Calculated properties

compound & space group & method & unit cell volume (6 atoms) [Å³] \\
\hline
Cu1 Ir1 Mg4 & P4/mmm & PBEsol & 119.6 \\